BaCu₃O₄ [Cmmm], uniaxially strained by +1.5% along [001] by HSE06 (remark: doubtful) -> computed bandgap 2.64 eV
CaZn2Al2 [P4/nmm] by HSE06 -> computed bandgap 0.00 eV
Zn₃Al₂S₅Se [R3] by HSE06 -> computed bandgap 3.41 eV
ordered Zr₀.₅Ti₀.₅S₂ [P2/m], sheet, 2-layer by HSE06+D3 -> computed bandgap 1.16 eV
In2Al3As3P2 [R3m], +1% biaxial strain in the (0001) plane, other dimensions held by AM05 -> computed bandgap 1.15 eV
bismuth selenobromide [P2₁/m], [010], [100] shear strain component = +1.12% by PBEsol+D3(BJ) -> computed bandgap 1.13 eV [experimental value: unstrained BiSeBr (Pnma): optical gap = 1.5 eV (light polarised E parallel to c)]
Bi2SnO6 [P-1] by HSE06 -> computed bandgap 1.86 eV
Ba₄SrRh₂Pd₂Ge₄H₅F [Imm2] by GGA-PBEsol -> computed bandgap 0.00 eV